First-principles data

Q: What does r²SCANh give for trigonal Mg2ZnN2 (space group P3m1, no. 156)?
A: The net magnetic moment μ is 0.00 Bohr magnetons per atom.

Q: What does r²SCAN+rVV10 give for hexagonal Li3CuNb4O8 (space group P6_3/mmc, no. 194)?
A: The net magnetic moment μ is 0.00 Bohr magnetons per atom.

Q: What does r²SCAN+D4 give for α-titanium nitride bromide?
A: The net magnetic moment μ is 0.00 Bohr magnetons per atom.

Q: What does r²SCAN+rVV10 give for cubic ordered CaSe0.25S0.75 (space group Pm-3m, no. 221)?
A: The net magnetic moment μ is 0.00 Bohr magnetons per atom.

Q: What does r²SCAN+rVV10 give for tetragonal RbCrSe (space group P4/nmm, no. 129)?
A: The net magnetic moment μ is 0.00 Bohr magnetons per atom.

Task: estimate the r2SCAN result for tetragonal LiCuSb (space group P4/nmm, no. 129).
Answer: net magnetic moment μ 0.00 Bohr magnetons per atom

Q: What does r2SCAN give for CoNi2Be5 (space group P4/mmm)?
A: The net magnetic moment μ is 0.00 Bohr magnetons per atom.

Q: What does r2SCAN give for YScV2O8 (space group I-4m2)?
A: The net magnetic moment μ is 0.00 Bohr magnetons per atom.